Simulation summary

| Formula | Symmetry | System | Method | Result |
|---|---|---|---|---|
| monoclinic Rb2KUS4 | P2/m | - | r2SCAN+rVV10 | sizes of spin moments (with spin-orbit coupling, U) 1.07 μB |
| tetragonal Sr5BiNi2O10 | I4/mmm | - | r2SCAN+U | field gradient Vzz (Bi) -46.4 ×10²¹ V/m²; field gradient's asymmetry (Bi) 0.00; quadrupole coupling size (Bi) 473 MHz; highest NQR line (Bi) 78.9 MHz; field gradient Vzz (Ni) 2.93 ×10²¹ V/m²; field gradient's asymmetry (Ni) 0.00 |
| monoclinic BaCaGeO4 | P2_1/m | hole transport | HSE06 + spin-orbit coupling | Seebeck coefficient at 900 K (doping 1e+18 per cm³) 769 μV/K; Seebeck coefficient at 900 K (doping 1e+19 per cm³) 571 μV/K; Seebeck coefficient at 900 K (doping 1e+20 per cm³) 372 μV/K; Seebeck coefficient at 900 K (doping 1e+21 per cm³) 168 μV/K |
| Zr2ZnAl3 | R-3m | - | DFT-HSE06 | calculated band gap 0.00 eV |